Calculated properties

formula, space group, system, functional, remark, lowest charge at which the defect is stable [e]
alpha-Al₂O₃, R3̄c, Mg–Ca complex (Mg_Al–Ca_Al), HSE06, shallow levels aren't counted, -2
InP, -, C–Be complex (C_P–Be_In), HSE06, shallow levels aren't counted, -2
monoclinic HfO₂, -, vacancy–Mg complex (v_O–Mg_Hf), HSE06, shallow levels aren't counted, -2
AlAs, -, H–Te complex (Hᵢ–Te_As), HSE06, shallow levels aren't counted, 0
HfZrO4, Pc, "Al on Zr's site next to Y on Zr's site, an ordered alloy", HSE06, shallow levels aren't counted, -2
baddeleyite (ZrO₂), -, Mg–La complex (Mg_Zr–La_Zr), HSE06, shallow levels aren't counted, -3
bixbyite Sc₂O₃, -, Si–N complex (Si_Sc–N_O), HSE06, shallow levels aren't counted, -2
α-quartz SiO₂, -, S–Mg complex (S_O–Mg_Si), HSE06, shallow levels aren't counted, -2
tetragonal SrTiO3, I4/mcm, Ti vacancy, HSE06, "sensitive to the host's soft mode; the perfect host can distort, which the reference lacks; v_Ti can rearrange into a lower defect; shallow levels aren't counted", -4
bixbyite In₂O₃, -, Mo–Hf complex (Mo_In–Hf_In), HSE06, shallow levels aren't counted, 2
AlN, -, Ca–Be complex (Ca_Al–Be_Al), HSE06, shallow levels aren't counted, -2